## RbKPdP$_2$ (space group Cmc2$_1$), (010) face
r²SCAN+rVV10 results
surface energy σ: 0.47 J m-2